Simulation summary

Task: estimate the WC result for LuTaSe4 [P2/c].
Answer: computed minimum direct energy gap 0.528 eV

Q: What does DFT-r2SCAN give for LiPmS2 [R-3m]?
A: The occupation n_5d per Pm atom is 1.8, the occupation n_3p per S atom is 4.9 and the centre of gravity of the occupied S 3p states with respect to the top of the valence band is -1.67 eV.

Q: What does DFT-r2SCAN give for a neutral Ga vacancy in Ca2Ga2O5 [Ima2] (site 4b at 0.25 0.57 0.04, Ga-rich)?
A: The unrelaxed defect formation energy is 9.97 eV and the total magnetic moment change ΔM is 1 μ_B.

Q: What does r2SCAN with HSE06 band edges give for a N self-interstitial (N_i) in wurtzite gallium nitride [P6_3mc]?
A: The (+/2+) CTL above the VBM is 0.36 eV, the (+/2+) CTL below the CBM is 2.84 eV, the (0/+) CTL above the VBM is 2.00 eV, the (0/+) CTL below the CBM is 1.20 eV, the (−/0) CTL above the VBM is 2.61 eV and the (−/0) CTL below the CBM is 0.58 eV.

Q: What does r2SCAN+U give for CrTi2O5 [P-1]?
A: The energy above hull (E_hull) is 0.0 meV per atom and the ρ is 4.48 g/cc.

Q: What does DFT-r2SCAN give for LaIrF7 [P2_1/c]?
A: The ΔE to next VB (same spin) is 0.00 eV.

Q: What does r2SCAN+rVV10 give for Ba2ZnTe2F2 [P-4m2]?
A: The in-plane (ab) electron effective mass is 0.24 m₀ and the electron effective mass along [001] is 0.91 m₀.

Q: What does r2SCAN with HSE06's shift give for amorphous 73SiO2–12.4Na2O–14.6BaO (mol%) (remark: a learned potential made the glass)?
A: The computed optical band gap (Tauc) is 5.953 eV and the index of refraction at 633 nm is 1.531.

Q: What does DFT-r2SCAN give for WRh6Sb [P4/mmm]?
A: The single-crystal elastic constant C11 is 420 GPa, the single-crystal elastic constant C12 is 189 GPa, the single-crystal elastic constant C13 is 175 GPa, the single-crystal elastic constant C33 is 381 GPa, the single-crystal elastic constant C44 is 135 GPa and the single-crystal elastic constant C66 is 179 GPa.

Q: What does DFT-r2SCAN give for HfGa2Al [I-4m2]?
A: The V/N is 16.8 Å³ per atom.

Q: What does DFT-r2SCAN give for the (101) surface of L10 MnIr [P4/mmm] (ending in MnIr over MnIr)?
A: The Ir surface-atom displacement along the outward normal, referenced to the slab center is -0.07 Å and the Mn surface-atom displacement along the outward normal, referenced to the slab center is 0.05 Å.

Task: estimate the DFT-r2SCAN result for ordered K1.5Na0.5OsO4 [P-3m1].
Answer: Curie–Weiss temperature -39 K

Q: What does DFT-r2SCAN give for CuSc2O [R3m] (+1.5% biaxial strain in the (0001) plane)?
A: The V/N is 14.8 Å³ per atom.

Task: estimate the r2SCAN+rVV10 result for La8Ir3Te4S [R-3m].
Answer: V/N 30.2 Å³ per atom

Task: estimate the DFT-HSE06 result for an Au dopant on a Cu site (Au_Cu) (site 4 of 4) in Cu11Al [P-62m] (sublattice concentration 1/33) (remark: doubtful).
Answer: mean density of states in a window of roughly ±0.4 eV centred on EF 0.190 states/eV per atom

Task: estimate the r2SCAN+rVV10 shifted to the HSE06 gap result for C10H10Cl4MnN2 [C2/c].
Answer: computed absorption onset relative to the band gap 0.01 eV, absorption threshold for vertical transitions at α = 10 μm⁻¹ 3.60 eV, direct-transition absorption coefficient α(589 nm) 1.1 per μm and theoretical maximum power conversion efficiency of a 0.5 μm thick solar cell from direct absorption 14.3 %

Task: estimate the r2SCAN shifted to the HSE06 gap result for PrCdAsO [P4/nmm].
Answer: long-wavelength index of refraction 3.07, high-frequency dielectric constant 9.40, index of refraction at 589 nm 3.60, Δn (long-wavelength limit) 0.097, double refraction for 589 nm light 0.269 and absorption threshold for vertical transitions at α = 1 μm⁻¹ 1.76 eV

Task: estimate the DFT-r2SCAN result for Ba2WAuO6 [C2/m].
Answer: mean Au-site bond distance (CN = 4) 2.136 Å

Q: What does r2SCAN+rVV10 give for RbPb2LaCl8 [Pmmm]?
A: The electron effective mass along [001] is 0.40 m₀, the electron effective mass along a is 0.43 m₀ and the b-axis electron effective mass is 1.1 m₀.

Q: What does DFT-r2SCAN give for SrMgPH [R-3m]?
A: The energy above hull (E_hull) is 16 meV per atom, the E_coh per atom is 3.26 eV atom⁻¹ and the ρ is 2.86 g/cc.

Q: What does WC give for ordered Ga0.5Al0.5N [P4/mmm]?
A: The minimum optical phonon frequency ω_min at the Γ point (imaginary modes negative) is 233.0 cm⁻¹.

Task: estimate the r2SCAN+rVV10 with HSE06 band edges result for a La dopant on a Hg site (La_Hg) in ordered Hg0.25Cd0.75Cl2 [R-3m] (reservoirs: phases into which the host would decompose).
Answer: defect formation enthalpy with the Fermi energy at midgap 0.88 eV

Q: What does DFT-HSE06 give for magnesium diselenite [Pbcn]?
A: The computed bandgap energy is 4.40 eV.

Task: estimate the r2SCAN+rVV10 with HSE06 band edges result for the monoclinic Nb2O5(100)/rhombohedral RbHoSe2(10-14) interface (remark: 4f levels left out).
Answer: valence-band edge of Nb2O5 above that of RbHoSe2 -3.32 eV and conduction-band edge of Nb2O5 above that of RbHoSe2 -1.78 eV